{"formula": "monoclinic Cd₂Zn", "sg": "C2/m, #12", "case": "on the lattice of Au2Zn", "xc": "optB88-vdW", "density of states N(E) averaged over approximately EF ± 0.2 eV [states/eV per atom]": 0.299, "mean magnitude of the group velocity on the Fermi surface [10⁵ m/s]": 13.83}
{"formula": "cubic CuBaF₃", "sg": "Pm3̄m, #221", "xc": "DFT (PBEsol)", "density of states N(E) averaged over approximately EF ± 0.2 eV [states/eV per atom]": 0.234, "polycrystalline shear modulus in the Voigt-Reuss-Hill approximation [GPa]": 4.80, "VRH Young's modulus [GPa]": 14.12, "elastic stiffness coefficient c11 [GPa]": 103.8, "elastic stiffness coefficient c12 [GPa]": 64.82, "elastic stiffness coefficient c44 [GPa]": 0.81}